First-principles data

formula  space group  method  result
MgSnN2  R3m  DFT (PBEsol)  unit-cell volume (hexagonal axes) 168.7 Å³; number of atoms in the cell 12; volume per atom 14.06 Å³
La₂ZnZrO₆  #225  DFT (PBEsol)  volume of the conventional unit cell 521.2 Å³; number of formula units Z 4; volume per atom 13.03 Å³
LuNi₂P₂C  #139  optB88-vdW  cell volume (Z = 2) 161.5 Å³
GdBiO₃  #157  r2SCAN meta-GGA  cell volume V 227.4 Å³; number of formula units Z 3; volume per atom 15.16 Å³
Sr3Al2Si2  Immm  r2SCAN meta-GGA  unit-cell volume (Z = 2) 391.5 Å³
PbSeS  #31  AM05  unit cell volume (6 atoms) 177.4 Å³
TiV3In2C2  P3m1  r²SCAN+D3(BJ)  cell volume V (Z = 1) 107.2 Å³
Pt  Fm-3m  DFT-LDA  cell volume V 58.83 Å³; number of atoms in the cell 4
face-centered cubic Ir  -  DFT (PBE)  unit-cell volume (4 atoms) 58.04 Å³
La₄PSe₂S  #139  HSE12s  cell volume 436.3 Å³; number of atoms in the cell 16
AuSnAs  #160  PBEsol+D3  conventional cell volume (hexagonal axes) 247.7 Å³; number of atoms in the cell 9
Na₂CoP₂O₇  #15  HSE06 hybrid DFT  cell volume 558.2 Å³; number of formula units Z 4
Sn2GeO6  P42/mnm  r2SCAN meta-GGA  volume of the conventional unit cell 200.0 Å³; number of formula units Z 2
Li₃LuF₆  #5  r²SCAN+rVV10  unit-cell volume (Z = 2) 231.6 Å³
YCuSe₂  #166  r2SCAN meta-GGA  unit-cell volume (hexagonal axes, Z = 3) 347.8 Å³
Al₂Si₂O₇  #14  HSE06 hybrid DFT  volume of the conventional unit cell (22 atoms) 229.5 Å³
LiAl₄BO₈  #216  r2SCAN meta-GGA  cell volume (56 atoms) 459.2 Å³
Al3InS6  R3  DFT (PBEsol)  volume of the unit cell (hexagonal axes) 545.9 Å³; number of formula units Z 3
ScMoSnN  #164  r²SCAN+SOC  unit cell volume 126.7 Å³; number of formula units Z 2; volume per atom 15.84 Å³
BaRh₂S₆  #162  HSE06 hybrid DFT  unit cell volume 185.9 Å³; number of atoms in the cell 9
TiNb  #221  mBEEF  unit cell volume (Z = 1) 33.95 Å³
greenockite (CdS)  -  r2SCAN meta-GGA  unit cell volume (4 atoms) 101.4 Å³
Ta2CS  R-3m  DFT (PBEsol)  unit-cell volume (hexagonal axes) 161.6 Å³; number of formula units Z 3
Pb4GeSe2Te3  R3m  DFT-LDA  unit-cell volume (hexagonal axes) 862.8 Å³; number of formula units Z 3